We ran PET-OMAD-S (machine-learned potential) on Mg1 O3 Zr1 in R3c and found that its conventional cell volume (hexagonal axes, 30 atoms) is 342.4 Å³.

When Al1 Co2 W3 in P2/c is calculated with DFT (r2SCAN), the conventional cell volume (72 atoms) is 979.9 Å³.

When Ag1 I1 Te3 in Pma2 is calculated with r2SCAN+rVV10, the conventional cell volume is 347.3 Å³ and the number of atoms in the cell is 10.

We ran hybrid DFT (HSE06) on KLuTiO4 in P4/nmm and found that its conventional cell volume (Z = 2) is 188.7 Å³.

When ordered Mg0.5Zn0.5S0.75Se0.25 in P4/mmm is calculated with AM05, the conventional cell volume (8 atoms) is 142.1 Å³.

We ran hybrid DFT (HSE06) on Mg2RuCu in P4/mmm and found that its conventional cell volume is 59.68 Å³, its number of atoms in the cell is 4 and its volume per atom is 14.92 Å³.

We ran DFT (r2SCAN) on Co2 Ni2 Zn1 in I4/mmm and found that its conventional cell volume is 110.6 Å³ and its number of atoms in the cell is 10.

We ran DFT-LDA on Mo1 O6 Ti1 Zn1 in Cm and found that its conventional cell volume (Z = 2) is 202.3 Å³ and its volume per atom is 11.24 Å³.

We ran MEAM (force field) on TiAl3-type VPt3 and found that its conventional cell volume is 115.9 Å³ and its number of atoms in the cell is 8.

When Bi1 Na1 S2 in I41/amd is calculated with DFT (r2SCAN), the conventional cell volume (Z = 4) is 374.1 Å³.

We ran PET-OMat-S (machine-learned potential) on Al3 Fe2 Ni1 in P4/mmm and found that its conventional cell volume (Z = 1) is 71.17 Å³.

When O1 Rb1 in F-43m is calculated with WC, the conventional cell volume (8 atoms) is 238.8 Å³ and the volume per atom is 29.86 Å³.

We ran DFT (PBE) on S2 Zr1 in Pnnm and found that its conventional cell volume is 137.6 Å³ and its number of formula units Z is 2.

When MgLi2Sn in Fm-3m is calculated with SevenNet-l3i5 (machine-learned potential), the conventional cell volume is 297.2 Å³ and the number of formula units Z is 4.

When C2 Sb1 Ta1 in R3m is calculated with PBEsol+D3(BJ)+SOC, the conventional cell volume (hexagonal axes) is 206.5 Å³ and the number of atoms in the cell is 12.

When Ac1 Cl4 Cu1 in P-6 is calculated with r2SCAN+rVV10, the conventional cell volume (Z = 3) is 464.2 Å³.

When fcc Cu is calculated with DFT (PBEsol), the conventional cell volume is 45.71 Å³ and the number of atoms in the cell is 4.

We ran r2SCAN+rVV10 on F2 H6 N2 Pb1 in C2/m and found that its conventional cell volume (22 atoms) is 238.7 Å³ and its volume per atom is 10.85 Å³.

When GaSc2AlN4 in P2/m is calculated with PET-OMAD-S (machine-learned potential), the conventional cell volume is 80.05 Å³ and the number of formula units Z is 1.

We ran HISS+SOC on Al4 Ir1 Si2 Sr1 in P4/mmm and found that its conventional cell volume (8 atoms) is 146.0 Å³.

When As1 Ca1 Cu4 Sb1 in Cmmm is calculated with MACE-MPA-0 (machine-learned potential), the conventional cell volume is 482.8 Å³, the number of atoms in the cell is 28 and the volume per atom is 17.24 Å³.

We ran DFT (PBEsol) on Cs1 Na2 Sc3 Se6 in Cm and found that its conventional cell volume (24 atoms) is 604.9 Å³.

We ran DFT (PBEsol) on SbAlPAs in P-4m2 and found that its conventional cell volume is 206.6 Å³ and its number of atoms in the cell is 8.

When Cd1 Mg1 S1 Se1 in Pmc21 is calculated with r2SCAN+D4, the conventional cell volume is 203.5 Å³, the number of formula units Z is 2 and the volume per atom is 25.43 Å³.